Simulation summary

r²SCAN predicts that magnesium fluorotitanate (space group R-3) (for T = 600 K) has a phonon thermal conductivity (κ<sub>ph</sub>) of 2.3 W m-1 K-1, an isotopically pure lattice thermal conductivity of 2.3 W m-1 K-1, a lattice thermal conductivity at a grain size of 100 nm of 2.2 W m-1 K-1, a lattice thermal diffusivity of 0.78 mm²/s, a volumetric heat capacity at constant volume of 2.95 MJ/(m³ K) and a heat-capacity-weighted mean anharmonic linewidth relative to frequency (%) of 7.5.
r²SCAN gives PrScO3 (space group Pnma) (at 600 K) a κ<sub>L</sub>,a of 2.6 W m-1 K-1, a b-direction phonon thermal conductivity k<sub>ph</sub> of 2.8 W m-1 K-1 and a lattice thermal conductivity κ<sub>l</sub> in the c direction of 3.1 W m-1 K-1.
r²SCAN+rVV10 predicts that indium(II) selenide (space group C2/m) (for T = 600 K) has a phonon thermal conductivity (κ<sub>ph</sub>) of 1.6 W m-1 K-1, an isotopically pure lattice thermal conductivity of 1.6 W m-1 K-1, a lattice thermal conductivity at a grain size of 100 nm of 1.3 W m-1 K-1, a lattice thermal diffusivity of 1.2 mm²/s, a volumetric heat capacity at constant volume of 1.38 MJ/(m³ K) and a heat-capacity-weighted mean anharmonic linewidth relative to frequency (%) of 5.7.
r²SCAN predicts that BaLa<sub>2</sub>IrO<sub>6</sub>(O<sub>2</sub>) (space group P2/m) (for T = 300 K) has a phonon thermal conductivity (κ<sub>ph</sub>) of 3.1 W m-1 K-1, an isotopically pure lattice thermal conductivity of 3.1 W m-1 K-1, a lattice thermal conductivity at a grain size of 100 nm of 2.4 W m-1 K-1, a lattice thermal diffusivity of 1.3 mm²/s, a volumetric heat capacity at constant volume of 2.45 MJ/(m³ K) and a heat-capacity-weighted mean anharmonic linewidth relative to frequency (%) of 2.4.
r²SCAN predicts that AlCrRhO<sub>6</sub> (space group P4<sub>2</sub>nm) (for T = 600 K) has a phonon thermal conductivity (κ<sub>ph</sub>) of 8.6 W m-1 K-1, an isotopically pure lattice thermal conductivity of 8.6 W m-1 K-1, a lattice thermal conductivity at a grain size of 100 nm of 6.2 W m-1 K-1, a lattice thermal diffusivity of 2.2 mm²/s, a volumetric heat capacity at constant volume of 3.93 MJ/(m³ K) and a heat-capacity-weighted mean anharmonic linewidth relative to frequency (%) of 2.3.
r²SCAN predicts that LuBiO<sub>2</sub> (space group R-3m) (for T = 600 K) (remark: metallic, and in good metals electrons carry most of the heat; the lattice part leaves out scattering by electrons, so may be too high) has a phonon thermal conductivity (κ<sub>ph</sub>) of 3.3 W m-1 K-1, an isotopically pure lattice thermal conductivity of 3.3 W m-1 K-1, a lattice thermal conductivity at a grain size of 100 nm of 2.9 W m-1 K-1, a lattice thermal diffusivity of 1.5 mm²/s, a volumetric heat capacity at constant volume of 2.28 MJ/(m³ K) and a heat-capacity-weighted mean anharmonic linewidth relative to frequency (%) of 5.6.
r²SCAN predicts that Ba<sub>3</sub>Sc<sub>2</sub>TeO<sub>9</sub> (space group P6<sub>3</sub>mc) (for T = 300 K) has a κ<sub>L</sub>,a of 2.3 W m-1 K-1, a b-direction phonon thermal conductivity k<sub>ph</sub> of 2.3 W m-1 K-1 and a lattice thermal conductivity κ<sub>l</sub> in the c direction of 1.7 W m-1 K-1.
r²SCAN gives dimagnesium silicate (space group P-3m1) (for T = 300 K) a κ<sub>L</sub>,a of 6.4 W m-1 K-1, a b-direction phonon thermal conductivity k<sub>ph</sub> of 6.4 W m-1 K-1 and a lattice thermal conductivity κ<sub>l</sub> in the c direction of 15 W m-1 K-1. In the lab, Mg2SiO4 (forsterite, Pnma) shows a thermal conductivity of 3 W/(m K) (ceramic, approximate typical value) and a thermal conductivity of 5.12 W/(m K) (average over directions).